Simulation summary

PBEsol predicts that Sc2ZrNiCu2Ga3 in Imm2 has a unit cell volume of 560.4 Å³, a number of formula units Z of 4 and a volume per atom of 15.57 Å³.
RPBE gives tantalum niobium phosphide (TaNbP<sub>2</sub>) in No. 174 a unit cell volume of 222.7 Å³, a number of formula units Z of 3 and a volume per atom of 18.56 Å³.
r²SCAN gives La4As3 in I-43d a unit cell volume of 785.1 Å³, a number of formula units Z of 4 and a volume per atom of 28.04 Å³.
r²SCAN+rVV10 gives MgGa<sub>2</sub>As<sub>2</sub>S<sub>4</sub> in No. 164 a unit cell volume of 196.4 Å³ and a number of formula units Z of 1.